DFT results

MACE-MPA-0 (machine-learned potential) gives MnS [P63mc] (remark: not the ground state) a volume of the conventional unit cell of 92.11 Å³ and a number of formula units Z of 2.
r²SCAN gives monoclinic K2VO2(PO4) [No. 9] a volume of the conventional unit cell of 663.2 Å³, a number of formula units Z of 4 and a volume per atom of 16.58 Å³.
GGA-PBEsol gives tetragonal sodium aluminum silicide (NaAlSi) [No. 129] a volume of the conventional unit cell of 122.9 Å³ and a number of formula units Z of 2.
LDA gives cubic Ba3SiO [No. 221] a volume of the conventional unit cell (Z = 1) of 145.0 Å³ and a volume per atom of 29.00 Å³.
r²SCAN gives stillwellite-type barium borophosphate a volume of the conventional unit cell of 308.6 Å³ and a number of atoms in the cell of 24.
r²SCAN gives Sc3Hf6Ti3AsTe23 [P31m] a volume of the conventional unit cell (Z = 1) of 1169 Å³.
r²SCAN gives tetragonal technetium gallium germanide (TcGaGe) [No. 107] a volume of the conventional unit cell (6 atoms) of 85.92 Å³.
PBE0 predicts that trigonal Ba3Si6O6(CN2)3N4 [No. 143] has a volume of the conventional unit cell (28 atoms) of 429.2 Å³.